Calculated properties

Within DFT-PBE, hexagonal ordered W0.5Mo0.5N (P6_3/mmc, No. 194) is found to have a cell volume (8 atoms) of 81.75 Å³ and a volume per atom of 10.22 Å³.

Mg2Y3Au2AgIn (Amm2) was studied in DFT (r2SCAN), where its unit-cell volume (18 atoms) equals 411.4 Å³ and its volume per atom equals 22.86 Å³.